Simulation summary

## CaGe3 (I4/mmm)
PBEsol results
cell volume V: 642.5 Å³
number of formula units Z: 8
volume per atom: 20.08 Å³